Computed values

According to r2SCAN with HSE06 band edges, a vacancy on the oxygen sublattice (V(O)) in orthorhombic BaSr3O4 (space group Cmmm) (4h site at (0.26, 0, 0.5)) (remark: further charges may be stable) has a zero-phonon energy for hole capture at a centre of charge +1 of 2.43 eV, a reorganisation energy λ for hole capture by a centre of charge +1 of 0.72 eV, a ⟨ħω⟩ (h⁺ capture, initial q = +1) of 39 meV, a lower limit on the Huang–Rhys factor for hole capture by a center of charge +1 of 18.5, a classical energy barrier for hole capture by multiphonon emission at charge +1 of 1.02 eV and a vertical emission energy for radiative hole capture by the +1 state of 1.71 eV. At the r2SCAN with HSE06 band edges level, a vacancy on the oxygen sublattice (V(O)) in orthorhombic bismuth titanate (space group Aea2) (8b site (0.06, 0.18, 0.44)) (remark: further charges may be stable; By its imaginary polar vibration the perfect crystal would distort at 0 K, and these numbers are for the undistorted form) shows a zero-phonon energy for hole capture at a centre of charge 0 of 2.82 eV, a reorganisation energy λ for hole capture by a centre of charge 0 of 0.95 eV, a ⟨ħω⟩ (h⁺ capture, initial q = 0) of 42 meV, a classical energy barrier for hole capture by multiphonon emission at charge 0 of 0.93 eV, a vertical emission energy for radiative hole capture by the 0 state of 1.87 eV and an emission FWHM at room temperature for hole capture in charge state 0 of 0.57 eV. At the r2SCAN with HSE06 band edges level, a strontium-for-rubidium substitution (Sr(Rb)) in orthorhombic RbHfF5 (space group Cmce) (remark: further charges may be stable) shows a zero-phonon energy for hole capture at a centre of charge 0 of 7.31 eV, a reorganisation energy λ for hole capture by a centre of charge 0 of 1.55 eV, a ⟨ħω⟩ (h⁺ capture, initial q = 0) of 56 meV, a lower limit on the Huang–Rhys factor for hole capture by a center of charge 0 of 27.6, a classical energy barrier for hole capture by multiphonon emission at charge 0 of 5.33 eV and a vertical emission energy for radiative hole capture by the 0 state of 5.76 eV. At the r2SCAN+rVV10 with HSE06 band edges level, a bromine-for-selenium substitution (Br(Se)) in orthorhombic GeAsSe (space group Pnna) (remark: further charges may be stable) shows a zero-phonon energy for hole capture at a centre of charge -1 of 1.49 eV, a reorganisation energy λ for hole capture by a centre of charge -1 of 0.26 eV, a ⟨ħω⟩ (h⁺ capture, initial q = -1) of 18 meV, a classical energy barrier for hole capture by multiphonon emission at charge -1 of 1.47 eV, a vertical emission energy for radiative hole capture by the -1 state of 1.23 eV and an emission FWHM at room temperature for hole capture in charge state -1 of 0.28 eV. At the r2SCAN with HSE06 band edges level, V on Ga's site in Na2Ga2GeO6 (space group C2/m) shows a zero-phonon energy for hole capture at a centre of charge 0 of 2.63 eV, a reorganisation energy λ for hole capture by a centre of charge 0 of 1.11 eV, a ⟨ħω⟩ (h⁺ capture, initial q = 0) of 68 meV, a lower limit on the Huang–Rhys factor for hole capture by a center of charge 0 of 16.4, a classical energy barrier for hole capture by multiphonon emission at charge 0 of 0.52 eV and a vertical emission energy for radiative hole capture by the 0 state of 1.52 eV. At the r2SCAN with HSE06 band edges level, Nb on Mo's site in NdMoO4Br (space group P-1) (site 2i at 0.27 0.59 0.63) (remark: further charges may be stable) shows a zero-phonon line for electron capture in charge state 0 of 1.99 eV, a relaxation energy E_rel (electron capture, initial charge 0) of 1.04 eV, an average vibrational quantum for electron capture by a centre of charge 0 of 24 meV, a lower bound on the Huang–Rhys factor S for electron capture in charge state 0 of 44.3, a classical NMP barrier (e⁻ capture, initial charge state 0) of 0.21 eV and a luminescence band maximum for radiative capture of an electron by the defect with charge 0 of 0.94 eV. At the r2SCAN with HSE06 band edges level, Ga on Sn's site in BaGaSnH (space group P3m1) shows a zero-phonon line for electron capture in charge state 0 of 0.54 eV, a relaxation energy E_rel (electron capture, initial charge 0) of 0.28 eV, an average vibrational quantum for electron capture by a centre of charge 0 of 57 meV and a classical NMP barrier (e⁻ capture, initial charge state 0) of 0.06 eV. According to r2SCAN with HSE06 band edges, an antimony-for-zirconium substitution (Sb(Zr)) in HZO (space group P21) has a zero-phonon energy for hole capture at a centre of charge -1 of 2.90 eV, a reorganisation energy λ for hole capture by a centre of charge -1 of 1.01 eV, a ⟨ħω⟩ (h⁺ capture, initial q = -1) of 63 meV, a lower limit on the Huang–Rhys factor for hole capture by a center of charge -1 of 16.1, a classical energy barrier for hole capture by multiphonon emission at charge -1 of 0.88 eV and a vertical emission energy for radiative hole capture by the -1 state of 1.89 eV. According to r2SCAN with HSE06 band edges, interstitial O in K2CdO2 (space group Pbcn) has a zero-phonon energy for hole capture at a centre of charge -1 of 2.32 eV and a reorganisation energy λ for hole capture by a centre of charge -1 of 2.08 eV. At the r2SCAN with HSE06 band edges level, a substitutional ruthenium dopant (Ru(Ge)) in diamond-cubic germanium (remark: further charges may be stable) shows a zero-phonon energy for hole capture at a centre of charge -1 of 0.53 eV, a reorganisation energy λ for hole capture by a centre of charge -1 of 0.17 eV, a ⟨ħω⟩ (h⁺ capture, initial q = -1) of 21 meV, a lower limit on the Huang–Rhys factor for hole capture by a center of charge -1 of 8.1, a classical energy barrier for hole capture by multiphonon emission at charge -1 of 0.19 eV and a vertical emission energy for radiative hole capture by the -1 state of 0.36 eV. According to r2SCAN+rVV10 with HSE06 band edges, a strontium-for-silver substitution (Sr(Ag)) in orthorhombic Rb2AgNbS4 (space group Fddd) (remark: further charges may be stable) has a zero-phonon energy for hole capture at a centre of charge 0 of 2.26 eV, a reorganisation energy λ for hole capture by a centre of charge 0 of 0.45 eV, a ⟨ħω⟩ (h⁺ capture, initial q = 0) of 32 meV, a lower limit on the Huang–Rhys factor for hole capture by a center of charge 0 of 13.8, a classical energy barrier for hole capture by multiphonon emission at charge 0 of 1.84 eV and a vertical emission energy for radiative hole capture by the 0 state of 1.81 eV. According to r2SCAN with HSE06 band edges, a gallium interstitial (Ga(i)) in chalcopyrite InGaP2 (remark: further charges may be stable) has a zero-phonon line for electron capture in charge state +2 of 1.41 eV, a relaxation energy E_rel (electron capture, initial charge +2) of 0.10 eV, a luminescence band maximum for radiative capture of an electron by the defect with charge +2 of 1.32 eV and a 300 K emission peak width (FWHM) for capture of a CBM electron by the +2 charge state of 0.17 eV. According to r2SCAN with HSE06 band edges, La on Ca's site in Ba2CaUO6 (space group C2/m) (remark: further charges may be stable) has a zero-phonon energy for hole capture at a centre of charge 0 of 3.06 eV, a reorganisation energy λ for hole capture by a centre of charge 0 of 0.31 eV, a vertical emission energy for radiative hole capture by the 0 state of 2.76 eV and an emission FWHM at room temperature for hole capture in charge state 0 of 0.30 eV. At the r2SCAN+rVV10 with HSE06 band edges level, a vacancy on the tellurium sublattice (V(Te)) in rhombohedral ZnInAsTe (space group R3m) (remark: further charges may be stable) shows a zero-phonon line for electron capture in charge state +1 of 0.56 eV, a relaxation energy E_rel (electron capture, initial charge +1) of 0.68 eV, an average vibrational quantum for electron capture by a centre of charge +1 of 12 meV, a lower bound on the Huang–Rhys factor S for electron capture in charge state +1 of 59.0 and a classical NMP barrier (e⁻ capture, initial charge state +1) of 0.01 eV. At the r2SCAN with HSE06 band edges level, a germanium-for-phosphorus substitution (Ge(P)) in tetragonal HgP2 (space group P43212) (8b site (0.19, 0.71, 0.43)) shows a zero-phonon line for electron capture in charge state 0 of 1.37 eV, a relaxation energy E_rel (electron capture, initial charge 0) of 0.16 eV, an average vibrational quantum for electron capture by a centre of charge 0 of 20 meV, a lower bound on the Huang–Rhys factor S for electron capture in charge state 0 of 7.9, a classical NMP barrier (e⁻ capture, initial charge state 0) of 2.35 eV and a luminescence band maximum for radiative capture of an electron by the defect with charge 0 of 1.21 eV. At the r2SCAN+rVV10 with HSE06 band edges level, Co on Ga's site in chalcopyrite AgGaSe2 (space group I-42d) shows a zero-phonon line for electron capture in charge state 0 of 0.94 eV, a relaxation energy E_rel (electron capture, initial charge 0) of 0.11 eV, a luminescence band maximum for radiative capture of an electron by the defect with charge 0 of 0.83 eV and a 300 K emission peak width (FWHM) for capture of a CBM electron by the 0 charge state of 0.18 eV. At the r2SCAN+rVV10 with HSE06 band edges level, a vacancy on the chlorine sublattice (V(Cl)) in hexagonal PrErH2Cl4 (space group P-6m2) (2h site at (1/3, 2/3, 0.37)) (remark: further charges may be stable) shows a zero-phonon energy for hole capture at a centre of charge 0 of 3.32 eV, a ⟨ħω⟩ (h⁺ capture, initial q = 0) of 70 meV and a vertical emission energy for radiative hole capture by the 0 state of 2.64 eV. According to r2SCAN with HSE06 band edges, a vacancy on the germanium sublattice (V(Ge)) in stillwellite-type lanthanum borogermanate (space group P31) has a zero-phonon line for electron capture in charge state -2 of 3.28 eV, a relaxation energy E_rel (electron capture, initial charge -2) of 3.79 eV, an average vibrational quantum for electron capture by a centre of charge -2 of 44 meV, a lower bound on the Huang–Rhys factor S for electron capture in charge state -2 of 86.2 and a classical NMP barrier (e⁻ capture, initial charge state -2) of 0.02 eV. According to r2SCAN+rVV10 with HSE06 band edges, a terbium-for-bismuth substitution (Tb(Bi)) in orthorhombic BiSbSe3 (space group Pnma) has a zero-phonon energy for hole capture at a centre of charge +1 of 0.81 eV, a reorganisation energy λ for hole capture by a centre of charge +1 of 0.61 eV, a ⟨ħω⟩ (h⁺ capture, initial q = +1) of 3 meV, a lower limit on the Huang–Rhys factor for hole capture by a center of charge +1 of 222.2 and a classical energy barrier for hole capture by multiphonon emission at charge +1 of 0.02 eV. At the r2SCAN with HSE06 band edges level, a gallium interstitial (Ga(i)) in hexagonal Sr3GaN3 (space group P63/m) (remark: further charges may be stable) shows a zero-phonon line for electron capture in charge state +2 of 1.01 eV, a relaxation energy E_rel (electron capture, initial charge +2) of 0.28 eV, an average vibrational quantum for electron capture by a centre of charge +2 of 46 meV, a lower bound on the Huang–Rhys factor S for electron capture in charge state +2 of 6.0, a classical NMP barrier (e⁻ capture, initial charge state +2) of 0.49 eV and a luminescence band maximum for radiative capture of an electron by the defect with charge +2 of 0.74 eV. At the r2SCAN with HSE06 band edges level, P vacancy in chalcopyrite ZnSnP2 (space group I-42d) shows a zero-phonon energy for hole capture at a centre of charge -1 of 0.93 eV, a reorganisation energy λ for hole capture by a centre of charge -1 of 0.19 eV, a ⟨ħω⟩ (h⁺ capture, initial q = -1) of 22 meV, a lower limit on the Huang–Rhys factor for hole capture by a center of charge -1 of 8.6, a classical energy barrier for hole capture by multiphonon emission at charge -1 of 0.72 eV and a vertical emission energy for radiative hole capture by the -1 state of 0.74 eV. According to HSE06 hybrid DFT, cobalt in an interstitial position (Co(i)) in rock salt magnesium oxide has a zero-phonon line for electron capture in charge state +2 of 3.86 eV, a relaxation energy E_rel (electron capture, initial charge +2) of 1.65 eV, an average vibrational quantum for electron capture by a centre of charge +2 of 73 meV, a classical NMP barrier (e⁻ capture, initial charge state +2) of 0.74 eV, a luminescence band maximum for radiative capture of an electron by the defect with charge +2 of 2.21 eV and a 300 K emission peak width (FWHM) for capture of a CBM electron by the +2 charge state of 0.87 eV. According to r2SCAN with HSE06 band edges, a bismuth-for-lead substitution (Bi(Pb)) in trigonal Pb2(BO3)Br (space group P321) (remark: further charges may be stable) has a zero-phonon energy for hole capture at a centre of charge -1 of 3.15 eV, a reorganisation energy λ for hole capture by a centre of charge -1 of 0.99 eV, a ⟨ħω⟩ (h⁺ capture, initial q = -1) of 32 meV, a classical energy barrier for hole capture by multiphonon emission at charge -1 of 1.18 eV, a vertical emission energy for radiative hole capture by the -1 state of 2.16 eV and an emission FWHM at room temperature for hole capture in charge state -1 of 0.57 eV. At the r2SCAN with HSE06 band edges level, a vacancy on the zinc sublattice (V(Zn)) in cubic CdZn3Se4 (space group P-43m) shows a zero-phonon line for electron capture in charge state -1 of 1.15 eV, a relaxation energy E_rel (electron capture, initial charge -1) of 0.45 eV, an average vibrational quantum for electron capture by a centre of charge -1 of 16 meV, a lower bound on the Huang–Rhys factor S for electron capture in charge state -1 of 27.9, a classical NMP barrier (e⁻ capture, initial charge state -1) of 0.27 eV and a luminescence band maximum for radiative capture of an electron by the defect with charge -1 of 0.70 eV. According to r2SCAN with HSE06 band edges, interstitial Pb in PbAs2O6 (space group P-31m) (remark: further charges may be stable) has a zero-phonon energy for hole capture at a centre of charge +1 of 2.95 eV, a reorganisation energy λ for hole capture by a centre of charge +1 of 0.73 eV, a ⟨ħω⟩ (h⁺ capture, initial q = +1) of 55 meV, a lower limit on the Huang–Rhys factor for hole capture by a center of charge +1 of 13.3, a classical energy barrier for hole capture by multiphonon emission at charge +1 of 1.70 eV and a vertical emission energy for radiative hole capture by the +1 state of 2.22 eV. At the r2SCAN with HSE06 band edges level, a tin-for-carbon substitution (Sn(C)) in 3C-silicon carbide (space group F-43m) shows a zero-phonon energy for hole capture at a centre of charge 0 of 1.12 eV, a reorganisation energy λ for hole capture by a centre of charge 0 of 0.31 eV, a ⟨ħω⟩ (h⁺ capture, initial q = 0) of 79 meV, a lower limit on the Huang–Rhys factor for hole capture by a center of charge 0 of 4.0, a classical energy barrier for hole capture by multiphonon emission at charge 0 of 0.52 eV and a vertical emission energy for radiative hole capture by the 0 state of 0.81 eV. At the r2SCAN with HSE06 band edges level, a gallium interstitial (Ga(i)) in monoclinic Ca3Ga2N4 (space group C2/c) shows a zero-phonon line for electron capture in charge state +2 of 1.64 eV and a relaxation energy E_rel (electron capture, initial charge +2) of 1.07 eV. According to r2SCAN with HSE06 band edges, a vacancy on the oxygen sublattice (V(O)) in trigonal barium cadmium tantalate (space group P-3m1) (Wyckoff position 6i (0.18, 0.82, 0.69)) (remark: further charges may be stable) has a zero-phonon energy for hole capture at a centre of charge 0 of 3.34 eV, a reorganisation energy λ for hole capture by a centre of charge 0 of 1.29 eV, a ⟨ħω⟩ (h⁺ capture, initial q = 0) of 44 meV, a lower limit on the Huang–Rhys factor for hole capture by a center of charge 0 of 29.2, a classical energy barrier for hole capture by multiphonon emission at charge 0 of 0.81 eV and a vertical emission energy for radiative hole capture by the 0 state of 2.04 eV. According to r2SCAN with HSE06 band edges, interstitial O in Fr3Lu(PO4)2 (space group P-3m1) has a zero-phonon energy for hole capture at a centre of charge -1 of 3.38 eV, a reorganisation energy λ for hole capture by a centre of charge -1 of 2.87 eV, a ⟨ħω⟩ (h⁺ capture, initial q = -1) of 27 meV, a lower limit on the Huang–Rhys factor for hole capture by a center of charge -1 of 106.5 and a classical energy barrier for hole capture by multiphonon emission at charge -1 of 0.02 eV. According to r2SCAN with HSE06 band edges, an aluminum-for-titanium substitution (Al(Ti)) in monoclinic Sr2TiO(PO4)2 (space group Cc) (remark: further charges may be stable) has a zero-phonon line for electron capture in charge state 0 of 2.97 eV, a relaxation energy E_rel (electron capture, initial charge 0) of 1.70 eV, an average vibrational quantum for electron capture by a centre of charge 0 of 64 meV, a lower bound on the Huang–Rhys factor S for electron capture in charge state 0 of 26.5 and a luminescence band maximum for radiative capture of an electron by the defect with charge 0 of 1.27 eV. At the r2SCAN with HSE06 band edges level, Mg on Sn's site in Mg2SnS4 (space group Pnma) (remark: further charges may be stable) shows a zero-phonon line for electron capture in charge state +2 of 1.85 eV and a classical NMP barrier (e⁻ capture, initial charge state +2) of 0.03 eV. According to r2SCAN with HSE06 band edges, a nitrogen-for-oxygen substitution (N(O)) in M-yttrium tantalate (crystallographic site 8f, atomic coordinates (0.24, 0.47, 0.21)) has a zero-phonon line for electron capture in charge state 0 of 3.82 eV, a relaxation energy E_rel (electron capture, initial charge 0) of 1.21 eV, an average vibrational quantum for electron capture by a centre of charge 0 of 53 meV, a lower bound on the Huang–Rhys factor S for electron capture in charge state 0 of 22.6 and a luminescence band maximum for radiative capture of an electron by the defect with charge 0 of 2.61 eV.